At the self-consistent phonons (a learned potential corrected by r²SCAN+rVV10, on DFT's structure as the potential relaxed it when warm) level, Pr$_{3}$CBr$_{5}$ (P$\bar{1}$) shows a dynamical stabilization temperature (SCPH, r2SCAN-corrected potential) of 0.0 K, a static frequency of the softest cell-doubling mode at 300 K (SCPH, r2SCAN-corrected potential) of 20 cm^-1, a static SCPH frequency of the lowest zone-center optical mode at 300 K using an r2SCAN-corrected MLIP of 41 cm^-1, a lowest static phonon frequency in the supercell at 300 K (SCPH, r2SCAN-corrected potential) of 20 cm^-1, a lattice vibrational entropy at T = 300 K (SCPH, ML force field corrected to r2SCAN) of 362.7 J/(mol K) and a SCPH phonon free energy at 300 K using a machine-learned potential corrected to r2SCAN of -40.5 meV/atom.